Calculations on CsCdH in Cmcm with r²SCAN+rVV10 yield a Cs 5p orbital occupancy per atom of 6.0, a normalized first moment of the occupied Cs 5p projected density of states about E$_{F}$ of -10.58 eV, a Cd 4d orbital occupancy per atom of 10, a normalized first moment of the occupied Cd 4d projected density of states about E$_{F}$ of -9.20 eV, a H 1s orbital occupancy per atom of 1.6 and a normalized first moment of the occupied H 1s projected density of states about E$_{F}$ of -3.84 eV. Calculations on La2Rh3CuAs4 in P-4m2 with r2SCAN meta-GGA yield a density of 8.46 g/cc. Calculations on Sc3Zn2Ga in P4/mmm with r2SCAN meta-GGA yield a total magnetic moment per atom of 0.00 μB/atom. With r2SCAN meta-GGA, we obtain for MgZnS$_{2}$ in Pna2$_{1}$ ((001) plane strained biaxially by -0.5%) a largest Mg–ligand distance in the first coordination shell of 2.452 Å and a lattice strain Δd/d$_{0}$ of the (001) planes of 0.390 %. With r²SCAN+U, we obtain for Tl$_{2}$AgNpBr$_{8}$ in P2/m a principal EFG component V$_{zz}$ at the Tl site of -8.62 ×10²¹ V/m², an asymmetry parameter of the electric field gradient at Tl of 0.70, a principal EFG component V$_{zz}$ at the Ag site of -1.52 ×10²¹ V/m² and an asymmetry parameter of the electric field gradient at Ag of 0.01. With r2SCAN meta-GGA, we obtain for SrPtRuO$_{6}$ in P312 (T = 600 K) (remark: metallic, and in good metals electrons carry most of the heat; the lattice part leaves out scattering by electrons, so may be too high) a lattice contribution to the thermal conductivity along a within one grain of size 100 nm of 2.9 W/m·K, a lattice thermal conductivity κ$_{L}$ of an individual 100 nm crystallite along the b axis of 2.9 W/m·K and a c-axis κ$_{ph}$ within one 100 nm crystallite of 1.2 W/m·K. Calculations on UCoH$_{6}$ in R$\bar{3}$m with r2SCAN meta-GGA yield an energy above hull (E$_{hull}$) of 0.0 meV per atom, a crystal binding energy relative to isolated atoms of 3.31 eV/atom, a density of 8.11 g/cc and a heat of formation with spin-orbit effects included of -0.274 eV/atom. With r²SCAN+rVV10, we obtain for Ba$_{2}$GaBiP in P2$_{1}$/m an electronic DOS at the Fermi energy of 0.42 per eV per atom. With DFT (PBEsol), we obtain for Nb$_{3}$In in P4/mmm a resistivity ρ at 300 K of 25.5 μΩ·cm. With PET-MAD-S 1.6 (machine-learned potential), we obtain for Al$_{2}$B$_{4}$As$_{3}$Sb$_{3}$ in P3m1 a lowest ω$_{opt}$(Γ) (< 0 if imaginary) of 51.25 cm-1. With vdW-DF2, we obtain for CoPSe (cobalt phosphoselenide) in P2$_{1}$3 a lowest ω$_{opt}$(Γ) (< 0 if imaginary) of 145.8 cm-1. With r²SCAN + SOC, we obtain for p-type conduction in ZrBeSi in P6$_{3}$/mmc (remark: The undoped crystal's own electrons and holes change the coefficient by 10 μV/K or more up to 10²¹ per cm³ at 300 K, up to 10²¹ at 600 K and up to 10²¹ at 900 K, and the second set's often at heavier doping and lower temperature too. Those values, of which some even have their sign reversed, hang on the overlap, and on giving electrons and holes the same relaxation time. HSE06 gives these bands no gap) a peak τ-scaled power factor σS²/τ at 300 K of 13 ×10¹⁰ W/(m K² s), a peak τ-scaled power factor σS²/τ at 600 K of 19 ×10¹⁰ W/(m K² s) and a peak τ-scaled power factor σS²/τ at 900 K of 15 ×10¹⁰ W/(m K² s). With r2SCAN meta-GGA, we obtain for SrIrInSn in R3m an interband imaginary permittivity ε″ at 0.5 eV of 11, an interband imaginary permittivity ε″ at 0.75 eV of 13, an interband imaginary permittivity ε″ at 1 eV of 19, an interband imaginary permittivity ε″ at 1.25 eV of 28, an interband imaginary permittivity ε″ at 1.5 eV of 18 and an interband imaginary permittivity ε″ at 2 eV of 14. Calculations on C4H5N3O4S in P21/c with r²SCAN+rVV10 shifted to the HSE06 gap yield an energy at which direct absorption first reaches 1 per micrometre of 4.97 eV, a calculated absorption onset relative to the band gap of 0.83 eV, an energy at which direct absorption first reaches 10 per micrometre of 5.05 eV, a direct absorption coefficient at 589 nm of 0.00 per μm and an ideal solar cell efficiency η (thickness L = 0.5 μm, direct absorption) of 0.0 %. Calculations on a (1 1 1)-oriented surface of HfZrO$_{4}$ (HZO) in P$\bar{1}$ (outermost layer O, subsurface O and O, from the bulk band edges) with HSE06 hybrid DFT yield a valence band maximum below the vacuum level of 7.89 eV. Calculations on Cs$_{2}$ReI$_{4}$Cl$_{2}$ in C2/m with r²SCAN+rVV10 yield a Re-site μ$_{spin}$ magnitude (incl. SOC) of 1.77 Bohr magnetons. Calculations on Fe$_{3}$TiO$_{6}$ in P1 with r²SCAN+U yield a maximum local moment m$_{max}$ of 3.88 Bohr magnetons, a J$_{s}$ of 0.45 T and an energy by which FM order is favored over the best competing order of -120.2 meV per magnetic atom. Calculations on SrScBi$_{2}$ in R$\bar{3}$m with r²SCAN+rVV10 yield a Sr 4d PDOS at E$_{F}$ (states/eV/Sr atom) of 0.33, a Sc 3d PDOS at E$_{F}$ (states/eV/Sc atom) of 0.27, a Bi 6s PDOS at E$_{F}$ (states/eV/Bi atom) of 0.008 and a Bi 6p PDOS at E$_{F}$ (states/eV/Bi atom) of 0.73. With r²SCAN+U, we obtain for CoGaO$_{3}$ in R$\bar{3}$ (non-spin-polarized) a ΔH$_{f}$ of -1.65 eV/atom. With DFT (PBEsol), we obtain for In2Ga3P4Sb in R3m (-3% uniaxial strain along [11-20]) an energy difference ΔE with respect to the unstrained lattice of 6.247 meV per atom and a uniaxial stress (tension positive) of -2.955 GPa. Calculations on MgZn$_{4}$O$_{5}$ in Immm with DFT (PBEsol) yield an electron effective mass of 0.21 mₑ. Calculations on a random alloy of Zn2V0.5P1.5O7 in C2/m with HSE06 hybrid DFT (remark: The cell didn't keep the structure that is given, since its atoms lie 0.31 Å (rms) from their sites, so its values are those of a distorted form) yield a calculated electronic band gap E$_{g}$ with SOC included of 4.34 eV. Calculations on a (10$\bar{1}$0)-oriented surface of La$_{3}$RuIn in P6$_{3}$/mmc (6.5 Å slab) with HSE06 hybrid DFT yield a work function φ of 3.04 eV. With r2SCAN meta-GGA, we obtain for RhGa$_{3}$ in Cmcm a Δ$_{SC}$ of 0.23 meV, a relative spread of SC gap values of 42 %, a London penetration depth λ$_{L}$ of 56 nm, a SC coherence length (ξ) of 370 nm, a γ (with electron-phonon mass enhancement) of 4.5 mJ/(K² mol of formula units) and an electronic density of states N(E$_{F}$) for both spin directions of 0.31 per eV per atom. With r2SCAN meta-GGA, we obtain for PuNi3-type NdIr$_{3}$ a CIELAB lightness L* of 83, a color coordinate a* of 2, a b* of 2 and a colour coordinate C* (CIELAB) of 2. With r2SCAN meta-GGA, we obtain for Na$_{6}$MgO$_{4}$ in P6$_{3}$mc a principal EFG component V$_{zz}$ at the Mg site of -0.26 ×10²¹ V/m², an asymmetry parameter of the electric field gradient at Mg of 0.00, a magnitude of e²qQ/h at the Mg site of 1.27 MHz and a highest pure quadrupole resonance frequency of magnesium of 0.381 MHz. With r²SCAN with HSE06 band edges, we obtain for Sr on Ag's site in YAgSe2 in P212121 a donor level (+/0) above E$_{v}$ of 2.00 eV and a donor level (+/0) below E$_{c}$ of 0.05 eV. With HSE06 with spin-orbit coupling, we obtain for Bi$_{3}$InTe$_{6}$ in R3m a calculated energy gap of 0.00 eV. Calculations on Ti$_{2}$VO$_{4}$ in C2/m with r²SCAN+U yield a calculated energy gap of 1.23 eV. Calculations on ZnIn$_{3}$AsTe$_{4}$ in P1 with r²SCAN+D4 yield a lowest ω$_{opt}$(Γ) (< 0 if imaginary) of 55.20 cm-1. With r2SCAN meta-GGA, we obtain for ZnGe(SO$_{4}$)$_{3}$ in R3c a ΔH$_{f}$ of -1.45 eV/atom. With HSE06 hybrid DFT, we obtain for a (0 1 0)-oriented surface of YAl$_{3}$N$_{4}$ in Cm (outermost layer YAl$_{3}$N$_{4}$, subsurface YAl$_{3}$N$_{4}$, from the bulk band edges) a surface EA of 0.79 eV.